Simulation summary

formula, space group, functional, cell volume [Å³], number of atoms in the cell
Zr3PtS6Se2, P3m1, r2SCAN+D3(BJ), 272.9, 12
monoclinic Hg₃Cd₂Se₂TeS₂, "Pm, #6", r2SCAN, 581.6, 20